Computed values

B2 C2 Ca1 (P4/mbm) / r²SCAN / permittivity at 633 nm (ε1): 2.5 / permittivity at 633 nm (ε2): 6.2
Ge2 Ni1 Tm1 (Cmcm) / r²SCAN / phonon-limited resistivity at 300 K along the best direction in r2SCAN: 22.22 μΩ cm
Ge1 Sc1 Zn1 (Pnma) / r²SCAN / unscreened plasma energy of free electrons: 3.20 eV / least unscreened plasma energy over polarisations: 3.00 eV / lowest plasmon: 15.49 eV / sunlight absorbed by an opaque piece: 47 % / daylight through a 10 nm film: 24 % / width of hyperbolic range: 0.00 eV
In1 Ir2 Mg1 (Fm$\bar{3}$m) / r²SCAN / states at Fermi level with spin-orbit coupling: 0.29 per eV per atom
Ca1 Ge1 N2 (I$\bar{4}$2d) / r²SCAN / highest polar longitudinal frequency: 822 cm-1
ZnGaAlS4 (I-4) / r²SCAN / powder d: 9.50 pm/V / largest d with pump and harmonic polarised alike: 13.0 pm/V / Miller ratio: 0.138 pm/V
Bi6 Si1 Te10 (0001) surface (R$\bar{3}$m), Te-terminated, with Bi, Te, Bi, Te, Te, Bi, Te and Si beneath, from the bulk band edges / r²SCAN+rVV10 / surface electron affinity: 4.36 eV
C16H15N3O (P-1) / r²SCAN+rVV10 / mean Bader charge (C): 0.16 e / mean Bader charge (H): 0.18 e / mean Bader charge (O): -1.26 e / mean Bader charge (N): -1.34 e
Ba2 Fe1 N2 Ni2 (Cmce) / r²SCAN / formation energy: -0.47 eV/atom
germanium carbide (GeC) (R3m) / PET-OMat-S (machine-learned potential) / volume: 12.2 Å³/atom
Cu2 Mg1 Se1 Si1 Te3 (Cm) / r²SCAN / lattice constant a: 8.515 Å / lattice constant b: 8.530 Å / lattice constant c: 7.133 Å / density: 5.075 g/cm³ / mean distance to the nearest neighbour: 2.471 Å / β of the conventional cell: 125.9 °
Nd1 P2 Rh2 (P4/nmm) / r²SCAN / interband ε2 (3 eV): 14 / interband ε2 (5 eV): 8.5
YBO2Se (Cmc21), interstitial H, in the growth that favours it most / r²SCAN with HSE06 band edges / formation energy with Fermi level at valence band top (charge +1): 0.32 eV / formation energy with Fermi level at valence band top (charge -1): 2.75 eV
Hf1 Se2 Ta1 Te2 (C2/m), freestanding sheet, number of layers: 2 / HISS (remark: doubtful) / density of states within about 0.2 eV of the Fermi level: 0.364 states/eV per atom
Br1 Cs2 I5 Zr1 (I4mm) / r²SCAN+rVV10 / energy above hull: 5 meV/atom / cohesive energy: 3.35 eV/atom / density: 4.69 g/cm³ / formation energy with spin-orbit coupling: -1.530 eV/atom
Cu1 Ni4 Y1 (P$\bar{6}$m2) / r²SCAN (remark: metallic, and in good metals electrons carry most of the heat) / bulk over shear modulus: 2.14 / longitudinal sound speed: 5.65 km/s / transverse sound speed: 3.03 km/s / mean sound speed: 3.38 km/s / Debye temperature: 423 K / minimum lattice thermal conductivity: 1.2 W/(m K)
Ba5In4 (C2/m) / r²SCAN / elastic constant (C44): 12.4 GPa / elastic constant (C55): 5.4 GPa / elastic constant (C66): 13.9 GPa / elastic constant (C15): 2.0 GPa / elastic constant (C25): -0.7 GPa / elastic constant (C35): -0.5 GPa
La1 O8 Rh4 (R$\bar{3}$m) / r²SCAN / colour CIELAB (L*): 56 / colour CIELAB (a*): -2 / colour CIELAB (b*): -8 / colour CIELAB (C*): 8
stannite copper cadmium germanium selenide, -3% isotropic strain within the (100) plane / r²SCAN0 / theoretical band gap: 1.71 eV [observed: unstrained Cu2CdGeSe4 (α, stannite type, I-42m): band gap 1.2 eV]
Au1 Ba2 Pt1 (P2$_1$/m) / r²SCAN / formation energy: -0.83 eV/atom
Li2 Mn1 S4 Sn1 (Pc) / r²SCAN / electrons per atom (filled shells, Mn 3d): 5.3 / band centre from the valence band top (filled shells, Mn 3d): -2.11 eV / electrons per atom (filled shells, Sn 5s): 1.2 / band centre from the valence band top (filled shells, Sn 5s): -8.24 eV / electrons per atom (filled shells, Sn 5p): 2.0 / electrons per atom (filled shells, S 3p): 5.0
Al1 Ba2 Mn1 S5 (Cmc2$_1$) / r²SCAN+rVV10 / magnon bandwidth: 24 meV / slowest magnon speed: 0.70 km/s
P63/mmc BN(0001) on Pmc21 ScAlN2(010) [wurtzite (10-10)] / r²SCAN+rVV10 with HSE06 band edges / valence offset (film less substrate): -1.86 eV / conduction offset (film less substrate): -0.56 eV
Ag7Al3 (C2/m) / r²SCAN / plasma frequency: 7.52 eV / rms Fermi velocity: 11.6 ×10⁵ m/s / resistivity times mean free path: 10.5 ×10⁻¹⁶ Ω m² / lowest plasma frequency: 6.92 eV / highest plasma frequency: 7.84 eV / resistivity times mean free path along best axis: 9.84 ×10⁻¹⁶ Ω m²